Computed values

[r2SCAN meta-GGA] LiScGe in No. 129: relative energy of the half-Heusler phase = 84 meV per atom